Q: What does r²SCAN give for Mn2CuAl3 (space group P4/mmm)?
A: The reflectance at a wavelength of 450 nm is 54 %, the reflectance at a wavelength of 550 nm is 54 %, the reflectance at a wavelength of 633 nm is 56 % and the reflectance at a wavelength of 650 nm is 57 %.